Calculated properties

1. 2H-CuScO2 (#194): DFT-r2SCAN unit cell volume (Z = 2) 102.6 Å³
2. Sc4GeS2 (Cmcm): DFT-r2SCAN unit cell volume 543.8 Å³, number of formula units Z 4